{"formula": "YRhSb(100) surface", "sg": "Pnma, no. 62", "xc": "r²SCAN", "E_vac − EF [eV]": 2.5}
{"formula": "WCo₂Al(110) surface", "sg": "P4/mmm, no. 123", "case": "5.7 Å thick film", "xc": "r²SCAN+rVV10", "E_vac − EF [eV]": 4.8}
{"formula": "Ca₄Mg₃Ag(001) surface", "sg": "P4/mmm, no. 123", "case": "Mg-terminated, with Ca, Mg, Ca and Mg beneath", "xc": "r²SCAN", "E_vac − EF [eV]": 3.4}
{"formula": "V₁₂O₂₉(601) surface", "sg": "C2/m, no. 12", "case": "terminated by O (out of VO), with half a plane of O, VO, 3 O (out of 7 O), V, half a plane of O, V (out of VO), V, O, VO, O, 2 O (out of VO₃), 2 O, VO₃ and VO beneath", "xc": "r²SCAN", "E_vac − EF [eV]": 6.5}
{"formula": "BaPtAuSn₂(001) surface", "sg": "P4/nmm, no. 129", "case": "terminated by half a plane of Au, with Sn beneath", "xc": "r²SCAN", "E_vac − EF [eV]": 4.4}
{"formula": "NdOs4P12", "sg": "Im-3", "case": "(110) surface, ending in half a plane of P over Os2P2", "xc": "r²SCAN", "E_vac − EF [eV]": 4.8}
{"formula": "CaIn2Ir4Sn4", "case": "(001) film, about 14 Å thick (on the ordered crystal's own axes), with Ge for the outermost Sn", "xc": "MS-B86bl", "E_vac − EF [eV]": 4.8}
{"formula": "La3In2Ga2", "sg": "C2/m", "case": "(010) surface, 10.4 Å film", "xc": "optB88-vdW", "E_vac − EF [eV]": 3.2}
{"formula": "VNi(110) surface", "sg": "P4/mmm, no. 123", "case": "8.8 Å thick film", "xc": "LDA", "E_vac − EF [eV]": 4.5}
{"formula": "ThIrSb₃(110) surface", "sg": "Pbcm, no. 57", "xc": "r²SCAN", "E_vac − EF [eV]": 4.2}
{"formula": "CrCoP(100) surface", "sg": "Pnma, no. 62", "case": "terminated by half a plane of Cr, with Co beneath", "xc": "r²SCAN", "E_vac − EF [eV]": 4.0}
{"formula": "Ni₂GaSi(110) surface", "sg": "P4/mmm, no. 123", "case": "7.9 Å thick film", "xc": "r²SCAN", "E_vac − EF [eV]": 4.9}
{"formula": "Ta₃Mo(100) surface", "sg": "P2₁/m, no. 11", "case": "10.6 Å thick film", "xc": "mBEEF", "E_vac − EF [eV]": 3.9}
{"formula": "Ti₈S₃(201̄) surface", "sg": "C2/m, no. 12", "case": "TiS-terminated, with Ti beneath", "xc": "r²SCAN", "E_vac − EF [eV]": 3.7}
{"formula": "HfZrAu(001) surface", "sg": "I4mm, no. 107", "case": "Au-terminated, with Hf beneath", "xc": "r²SCAN", "E_vac − EF [eV]": 4.6}
{"formula": "Sr₄Pd₅P₅(001) surface", "sg": "Cmcm, no. 63", "case": "terminated by Sr (out of Sr₄Pd), with Pd₄P₅, Sr₄Pd and Pd₄P₅ beneath", "xc": "r²SCAN", "E_vac − EF [eV]": 2.9}
{"formula": "CoNi₃(101̄0) surface", "sg": "R3̄m, no. 166", "case": "4.2 Å thick film", "xc": "r²SCAN", "E_vac − EF [eV]": 4.6}
{"formula": "SrCu₄Sn₂(110) surface", "sg": "I4/mcm, no. 140", "case": "terminated by 2 Sr, with Sn beneath", "xc": "r²SCAN", "E_vac − EF [eV]": 2.4}
{"formula": "AuAl₈(001) surface", "sg": "I4/mmm, no. 139", "case": "4.0 Å thick film", "xc": "HSE03", "E_vac − EF [eV]": 4.4}
{"formula": "LaFeGe₃(100) surface", "sg": "I4mm, no. 107", "case": "8.6 Å thick film", "xc": "PBEsol", "E_vac − EF [eV]": 4.0}
{"formula": "LaCoAl₄(100) surface", "sg": "Pmma, no. 51", "case": "Al-terminated, with Al and LaCoAl beneath", "xc": "r²SCAN", "E_vac − EF [eV]": 4.5}
{"formula": "L21 Ru₂TiGe(111) surface", "case": "Ge-terminated, with Ru beneath", "xc": "r²SCAN", "E_vac − EF [eV]": 5.4}
{"formula": "C15 ScIr₂(111) surface", "case": "terminated by 3 Ir, with Sc beneath", "xc": "r²SCAN", "E_vac − EF [eV]": 5.5}
{"formula": "ReAl₁₂(100) surface", "sg": "Im3̄, no. 204", "case": "terminated by 4 Al, with ReAl₄ beneath", "xc": "r²SCAN", "E_vac − EF [eV]": 4.0}